Computed values

r2SCAN run on TlSn2(PO4)3 (space group R-3c) finished: distance to the next valence band = 0.00 eV
r2SCAN run on Li4Pt2AlGe (space group P-4m2) finished: interband ε2 (3 eV) = 3.7, interband ε2 (5 eV) = 5.6
r2SCAN+rVV10 with HSE06 band edges run on 2D heterostructure GaS/Mo₀.₅W₀.₅Se₂ finished: electron barrier from the lower sheet into the upper = 0.164 eV
r2SCAN run on BaNb₄O₆ (space group P4/mmm) finished: plasma frequency = 3.25 eV, rms Fermi velocity = 5.10 ×10⁵ m/s, resistivity times mean free path = 24.5 ×10⁻¹⁶ Ω m², lowest plasma frequency = 2.92 eV, highest plasma frequency = 3.40 eV, resistivity times mean free path along best axis = 23.7 ×10⁻¹⁶ Ω m²
r2SCAN run on O₄Sc₂Zn spinel, at 300 K finished: frequency below which heat is carried (50%) = 66 cm-1, frequency below which heat is carried (90%) = 211 cm-1
r2SCAN run on disilver chromate (space group Fddd) finished: mean Bader charge (Ag) = 0.80 e, mean Bader charge (Cr) = 2.16 e, mean Bader charge (O) = -0.94 e
HSE06 run on ordered Hf₀.₅Zr₀.₅O₂ (space group Pc), interstitial hydrogen atom adjacent to the hafnium vacancy, an ordered alloy finished: metastable transition level above valence band (-1/-2) = 1.97 eV, metastable transition level below conduction band (-1/-2) = 3.62 eV, metastable transition level above valence band (-2/-3) = 1.33 eV, metastable transition level below conduction band (-2/-3) = 4.25 eV
r2SCAN with HSE06 band edges run on ordered inverse spinel dizinc titanate, praseodymium on the zinc site, site 4c at 0.25 0.25 0.62, in the growth that favours it most (remark: further charges may be stable) finished: formation energy with Fermi level in mid gap = 0.67 eV
r2SCAN+rVV10 run on TiAl(001) [P4/mmm] grown on CrSi₂(101̄0) [P6₂22] finished: shortest distance across = 2.24 Å
r2SCAN run on In₅La₂Pd₃ (space group Cmc2₁) finished: volume = 23 Å³ per atom
r2SCAN run on Ti6GeSi2 (space group P-62m) finished: resistivity from phonons at 300 K (in the basal plane) = 103.9 μΩ cm, resistivity from phonons at 300 K (along c) = 18.38 μΩ cm, electron-phonon coupling constant λ = 0.328, electrons' mean free path at 300 K = 5.744 nm
r2SCAN run on HoS₃Sc (space group Pnma), at 300 K finished: frequency below which heat is carried (50%) = 50 cm-1, frequency below which heat is carried (90%) = 236 cm-1
r2SCAN with spin–orbit coupling run on LiNbO3-type zinc metagermanate finished: valence spin splitting = 0.00 meV, conduction spin splitting = 0.00 meV
HSE06 run on GeSi (space group P21) finished: computed band gap = 1.0 eV; vs expt.: Si0.5Ge0.5 (alloy, amorphous): optical gap 1.43 eV (film, hydrogenated a-Si,Ge:H, about 50 at.% Ge, magnetron sputtered, Tauc plot)
r2SCAN run on AsB₄P₂Sb (space group Pmm2), at 5 GPa finished: longest distance from P to its first shell of neighbours = 1.997 Å, change in volume = -3.232 %
r2SCAN run on Al₉Pt₂Y (space group I4₁/amd) finished: states at Fermi level with spin-orbit coupling = 0.37 per eV per atom, cohesive energy with spin-orbit coupling = 4.45 eV/atom
r2SCAN+rVV10 run on ClO₄PbRe (space group Pmn2₁) finished: computed band gap = 3.6 eV
r2SCAN+rVV10 run on CsNaPaS₃ (space group P2₁/m) finished: magnetisation = 0.063 T
vdW-DF-cx run on rhombohedral CsGeBr3 (space group R3m) finished: volume = 34 Å³ per atom
r2SCAN run on AuBa₂In₃ (space group Cm) finished: hydrostatic bulk modulus = 36.0 GPa
r2SCAN run on BaIrK₂O₅ (space group Immm), at 2 GPa finished: lattice constant a = 3.828 Å, lattice constant b = 5.861 Å, lattice constant c = 12.44 Å, density = 5.806 g/cm³, mean distance to the nearest neighbour = 2.186 Å, shortest distance from Ir to its first shell of neighbours = 1.914 Å
PBEsol+D3 run on zinc metasilicate ilmenite, +2% biaxial strain in the (10-10) plane, other dimensions held finished: electron effective mass = 0.32 electron masses
HSE06 run on CaAl2O4 (space group P21/m) finished: formation energy = -3.2 eV per atom; vs expt.: CaAl2O4 (P21/c): formation enthalpy -556.18 kcal/mol, or -3.4455 eV/atom (298 K)
r2SCAN+D4 run on As₂In₄NP (space group Pm), oxygen on the phosphorus site, 1 in 4 finished: substitution energy = -1.8 eV